Calculated properties

Pb2CeCrO6 (P21/c, monoclinic); r2SCAN+U; atomic volume 14 Å3/atom